First-principles data

According to r2SCAN meta-GGA, ZrCuNaS3 in Cmcm (remark: doubtful) has a hole effective mass (harmonic mean over directions) of 0.584 m₀.
At the rVV10 level, AsSBr in P-1 (remark: doubtful: the cells may differ in a second way, such as a distortion that only some of them made, so their differences needn't come from the stated change) shows a hole effective mass (harmonic mean over directions) of 1.005 m₀.
At the GGA-PBEsol level, Zn3CdMg3O7 in R3m (+1.2% biaxial strain in the (0001) plane) shows a hole effective mass (harmonic mean over directions) of 0.600 m₀, a strain energy per atom of 2.301 meV per atom and an average in-plane normal stress (+ tensile, − compressive) of 2.622 GPa.
According to PBEsol+D3(BJ), CdCu2SiS2Se2 in C2 (+2.25% shear strain between [100] and [010]) has a hole effective mass (harmonic mean over directions) of 0.334 m₀.
At the GGA-PBEsol level, BaPtO3 in P63/mmc (remark: doubtful) shows a hole effective mass (harmonic mean over directions) of 2.025 m₀.
According to AK13, AlVO4 (aluminum vanadate) in Fd-3m has a hole effective mass (harmonic mean over directions) of 1.701 m₀.
According to r2SCAN meta-GGA, InRbO2 in R3m (remark: doubtful) has a hole effective mass (harmonic mean over directions) of 1.888 m₀.
At the HSE06 hybrid DFT level, Ca3MoO6 in C2/m (remark: doubtful) shows a hole effective mass (harmonic mean over directions) of 5.832 m₀.